Computed values

Compound  Symmetry  Functional  Remark  Result
Y2Te5O13  P-1  DFT-HSE06  -  total spin moment 0.00 μB/formula unit
LiCo2Ga  Fm-3m  DFT-PBE  -  net moment 1.23 μB/formula unit
PrYO2Te  P4/nmm  DFT-r2SCAN  4f moments left out  net moment per formula unit 0.00 μB
LaCuSiH  P3m1  r²SCAN+rVV10  -  magnetic moment 0.00 μB per formula unit
FeCo2Pt  P-6m2  DFT-PBEsol  another spin order may be lower  net magnetic moment 6.17 μB per formula unit
Lu4Co3  I-43d  DFT-r2SCAN  -  magnetic moment 0.00 μB per formula unit
C15 LaRh2  Fd-3m  BEEF-vdW  -  magnetic moment 0.00 μB per formula unit
HfTaN3  Pcca  DFT-r2SCAN  -  magnetic moment 0.00 μB per formula unit
Ca2Au3In4Si2  Cmmm  DFT-r2SCAN  -  total spin moment 0.00 μB/formula unit
La2SnSb  R-3m  r²SCAN+rVV10  -  total magnetic moment 0.00 μB per formula unit
Li4TiO4  P4/nmm  DFT-HSE06  -  magnetic moment 0.00 μB per formula unit
Mg5Ag2Sb4  I-4  DFT-r2SCAN  -  net moment 0.00 μB/formula unit